Calculated properties

Formula, Space group, Theory, Result
tetragonal Zn3Zr2Ti, "P4/mmm, #123", DFT-LDA, volume of the unit cell 97.46 Å³; number of atoms in the cell 6
hexagonal AlZrPt2, "P63/mmc, #194", GGA-PBE, volume of the unit cell (8 atoms) 139.5 Å³
rhombohedral Sb2S3, "R-3m, #166", PBE+D3, "volume of the unit cell (hexagonal axes, 15 atoms) 366.1 Å³; volume per atom 24.41 Å³"
tetragonal MoZr4N4, "I4/m, #87", PET-MAD-S 1.6 (machine-learned potential), volume of the unit cell (Z = 2) 230.7 Å³
wurtzite SnC, "P63mc, #186", PET-OMat-S (machine-learned potential), volume of the unit cell (4 atoms) 65.55 Å³
Re3H, P6322, r2SCAN meta-GGA, volume of the unit cell (Z = 2) 91.60 Å³
BaOsPF, P4/nmm, r2SCAN meta-GGA, volume of the unit cell 156.9 Å³; number of formula units Z 2; volume per atom 19.61 Å³
tetragonal Ni3CoSi8, "I4/mmm, #139", DFT-LDA, volume of the unit cell (48 atoms) 600.8 Å³